MgZn3O4 (P-4m2) by r2SCAN+rVV10 -> volume of the unit cell (8 atoms) 93.61 Å³, volume per atom 11.70 Å³
Hf2In5 (P4/mbm) by r2SCAN meta-GGA -> cell volume (Z = 2) 325.4 Å³
W3Co4Ag (P3m1) by DFT (PBEsol) -> unit cell volume 106.9 Å³, number of formula units Z 1
YCo3B2 (P6/mmm) by DFT (PBEsol) -> unit cell volume (Z = 1) 63.12 Å³
In2AlSb3 (Imm2) by DFT (PBEsol) -> cell volume V 392.6 Å³, number of atoms in the cell 12
Hg3SSe2 (Cc) by r2SCAN meta-GGA -> cell volume (Z = 4) 679.9 Å³, volume per atom 28.33 Å³
MgAl3As3Te (Pmc21) by r2SCAN meta-GGA -> volume of the conventional unit cell 403.7 Å³, number of formula units Z 2
SrCaLa2Rh (P4/mmm) by r2SCAN meta-GGA -> unit cell volume 189.7 Å³, number of formula units Z 1
mercury telluride (HgTe) (P42/mnm) by PBE0 -> unit cell volume 296.6 Å³, number of atoms in the cell 8
Rb2CoCrS4 (C2) by r2SCAN meta-GGA -> unit cell volume 426.9 Å³, number of atoms in the cell 16
zinc sulphide (ZnS) (P63mc) by r2SCAN+D3(BJ)-ATM -> volume of the conventional unit cell 619.3 Å³, number of atoms in the cell 32, volume per atom 19.35 Å³
Ba2In3Ga (Cm) by r2SCAN meta-GGA -> unit cell volume 371.5 Å³, number of formula units Z 2
Y4Bi3Te (R-3m) by rev-vdW-DF2 -> unit cell volume (hexagonal axes) 732.7 Å³, number of atoms in the cell 24
DyIr3B2 (P6/mmm) by PET-OMat-S (machine-learned potential) -> cell volume V 81.24 Å³, number of formula units Z 1
Cd2HgS3 (Imm2) by Stillinger-Weber (force field) -> volume of the unit cell 299.2 Å³, number of formula units Z 2
MgZr2Cu (P4/mmm) by r2SCAN meta-GGA -> volume of the unit cell 80.20 Å³, number of formula units Z 1, volume per atom 20.05 Å³
Zr2NbC2 (C2/c) by PET-OMat-S (machine-learned potential) -> unit cell volume (Z = 4) 298.7 Å³, volume per atom 14.94 Å³
CsKGe2Cl6 (Fm-3m) by r2SCAN+rVV10 -> cell volume V 1127 Å³, number of formula units Z 4
GdIn (R-3m) by PET-OMat-S (machine-learned potential) -> cell volume (hexagonal axes, Z = 3) 165.1 Å³, volume per atom 27.51 Å³
Si4GeC3 (P-43m) by DFT (PBEsol) -> conventional cell volume (Z = 1) 100.8 Å³
Zr6AuBi2 (P-62m) by HSE06 hybrid DFT -> volume of the conventional unit cell 205.4 Å³, number of formula units Z 1, volume per atom 22.82 Å³
YbNi2As2 (I4/mmm) by DFT (PBEsol) -> unit cell volume (Z = 2) 155.2 Å³
KAgZnS2 (P2/c) by AM05 -> conventional cell volume (10 atoms) 242.8 Å³
PdAuSn8 (C222) by WC -> unit-cell volume 494.0 Å³, number of formula units Z 2, volume per atom 24.70 Å³